## rhombohedral CdCN2(11-20)/cubic Ba2MgWO6(110)
r2SCAN+rVV10 with HSE06 band edges results
valence band offset of CdCN2 with respect to Ba2MgWO6: 1.66 eV
conduction band offset of CdCN2 with respect to Ba2MgWO6: 0.965 eV

## YMgZn3 [Cmcm]
r2SCAN meta-GGA results
number of electrons in occupied 4d states per Y atom: 2.8
Y 4d-band center vs. EF (occupied states): -1.99 eV
number of electrons in occupied 3d states per Zn atom: 10
Zn 3d-band center vs. EF (occupied states): -7.39 eV

## PdPb2 [I4/mcm]
PET-MAD-S 1.6 (machine-learned potential) results
frequency of the lowest Γ-point optical mode (negative values denote imaginary frequencies): 56.77 cm⁻¹

## ordered Rb0.75Li0.25TlBr2 [C2/m]
r2SCAN+rVV10 results
occupied Br 4p band centre relative to the VBM: -1.46 eV